Hg4SSeTe2 in I-42m, no. 121 | PBEsol | isotropic shear modulus μ (Hill approximation) 13.04 GPa | Young's modulus (Voigt–Reuss–Hill average) 35.86 GPa | elastic stiffness constant C11 58.56 GPa | elastic stiffness constant C12 42.93 GPa | elastic stiffness constant C13 42.36 GPa | elastic stiffness constant C33 58.07 GPa
ε-InSe | LDA | lowest zone-center optical phonon frequency (negative if imaginary) 18.04 cm^-1
Sn2HfO4 in P42/mbc | r²SCAN+D3(BJ)-ATM | average volume per atom 17 Å3/atom
sodium gold oxide (NaAuO2) in C2/m, no. 12 | PET-OMAD-S (machine-learned potential) | direction-averaged lattice contribution to the thermal conductivity at 300 K 13.60 W/mK | Tr(κ_L)/3 at 300 K with zero isotopic mass variance 13.61 W/mK